DFT results

Crystal, Space group, Method, Remark, Result
FeB-type ZrGe, -, MACE-MPA-0 (machine-learned potential), -, unit-cell volume (8 atoms) 151.3 Å³
Ti2Cu3Ru, Cmmm, HSE06, -, conventional cell volume (12 atoms) 162.4 Å³; volume per atom 13.54 Å³
Co8MnAl3Ga4, Pm-3m, r²SCAN, -, volume of the conventional unit cell 183.5 Å³; number of formula units Z 1; volume per atom 11.47 Å³
L12 PtFe3, Pm-3m, GGA-PBE, -, cell volume 52.14 Å³; number of atoms in the cell 4; volume per atom 13.03 Å³
Si3C2Sn, P3m1, r²SCAN, -, unit cell volume 183.1 Å³; number of atoms in the cell 12
Ta2Nb3Pt, Cmmm, GGA-PBEsol, -, unit cell volume 204.4 Å³; number of formula units Z 2
HgMn3STe3, Amm2, GGA-PBEsol, not the ground state, conventional cell volume 459.8 Å³; number of atoms in the cell 16; volume per atom 28.74 Å³
ThPa3Co4Sn4, R3m, r²SCAN, -, unit cell volume (hexagonal axes) 792.0 Å³; number of formula units Z 3
BiSb3Se4Te2, Pm, r²SCAN+rVV10, -, unit cell volume (10 atoms) 295.9 Å³
SnSiGe2, P3m1, PET-OMAD-S (machine-learned potential), -, volume of the conventional unit cell 98.89 Å³; number of formula units Z 1
Nb2MoZn, P4/mmm, MS0, -, cell volume V (Z = 1) 64.88 Å³; volume per atom 16.22 Å³
Lu2ZrTaN4, P2/m, GGA-PBEsol, -, volume of the conventional unit cell 94.90 Å³; number of atoms in the cell 8
Ru2GaP, P21, GGA-PBEsol, -, conventional cell volume (Z = 2) 108.7 Å³; volume per atom 13.59 Å³
Cu2AlGaI8, C2, GGA-PBEsol, -, volume of the conventional unit cell 853.2 Å³; number of formula units Z 2
GaAlB2P4, Pm, LDA, -, volume of the conventional unit cell (8 atoms) 123.3 Å³; volume per atom 15.42 Å³
Cd2SeTe, R-3m, GGA-PBEsol, -, volume of the unit cell (hexagonal axes) 296.3 Å³; number of formula units Z 3; volume per atom 24.69 Å³
Sm2Ta3O8S2, Pbam, r²SCAN, -, unit-cell volume 428.7 Å³; number of atoms in the cell 30; volume per atom 14.29 Å³
Ca4TiN4, Cmcm, r²SCAN, -, volume of the conventional unit cell (Z = 4) 576.7 Å³; volume per atom 16.02 Å³
MgFeIn4O8, P2221, r²SCAN+U, -, unit cell volume 354.8 Å³; number of formula units Z 2
Ba8Sr7TcO2(O2)15, P1, r²SCAN, -, cell volume (48 atoms) 759.8 Å³
Pt2AlGaGe2, P-4m2, PET-OMat-S (machine-learned potential), -, conventional cell volume 108.7 Å³; number of formula units Z 1; volume per atom 18.12 Å³
Ag2VAsO6, P-1, GGA-PBEsol, -, volume of the conventional unit cell 260.5 Å³; number of formula units Z 2
Sr2Cu3O4Br2, I4/mmm, PW91, doubtful, unit cell volume 414.5 Å³; number of atoms in the cell 22
Pd4Ge3Te5, R3, r²SCAN+rVV10, -, cell volume V (hexagonal axes) 782.3 Å³; number of atoms in the cell 36
Sc2AlN3, P-3m1, PW91, -, cell volume V 63.18 Å³; number of atoms in the cell 6
In(IO3)3, P63, r²SCAN, -, cell volume V 423.8 Å³; number of atoms in the cell 26
LuOI, P4/nmm, PBEsol+D3, -, volume of the conventional unit cell (Z = 2) 128.4 Å³
GaAs, P63/mmc, LDA, -, volume of the unit cell 74.04 Å³; number of atoms in the cell 4; volume per atom 18.51 Å³
Ag2Ga3AlO6(OH)2, Pm, r²SCAN, -, cell volume 162.1 Å³; number of formula units Z 1; volume per atom 10.13 Å³
Cr3Te2Se, P-6m2, GGA-PBEsol, -, volume of the conventional unit cell (6 atoms) 125.4 Å³
CsRbH2I4, I422, r²SCAN, -, volume of the conventional unit cell (16 atoms) 652.0 Å³
Nb2CN, R-3m, r²SCAN, -, volume of the conventional unit cell (hexagonal axes) 132.9 Å³; number of formula units Z 3; volume per atom 11.07 Å³